Simulation summary

monoclinic InSc3STe5 (Cm)
functional: HSE
remark: doubtful: it includes the strain energy of another functional's geometry
formation energy per atom: -1.2 eV per atom

cubic LaAg4Zn (F-43m)
functional: r²SCAN
formation energy per atom: -0.1 eV per atom

IrOsSbTeS2 (Pca21), no spin
functional: r2SCAN+rVV10
formation energy per atom: -0.4 eV per atom

hexagonal Sc6FeAs2 (P-62m)
functional: r²SCAN
formation energy per atom: -0.7 eV per atom

LaCo2Ga (R-3m)
functional: r²SCAN
formation energy per atom: -0.2 eV per atom

hexagonal BaIrO3 (P6_3mc)
functional: r²SCAN
formation energy per atom: -1.8 eV per atom

tetragonal Co3CuAl2 (P4mm)
functional: AM05
formation energy per atom: -0.2 eV per atom

cubic LaCuZnIn (F-43m)
functional: r²SCAN
formation energy per atom: -0.4 eV per atom

tetragonal Sr3ScIn4 (P4/mmm)
functional: r²SCAN
formation energy per atom: -0.5 eV per atom

Ca3MgNi8 (R3m)
functional: r²SCAN
formation energy per atom: -0.1 eV per atom

rhombohedral Sc4NiRh2Zn (R-3m)
functional: r²SCAN
formation energy per atom: -0.7 eV per atom

Sc4Ru2CuZn (R-3m)
functional: r²SCAN
formation energy per atom: -0.5 eV per atom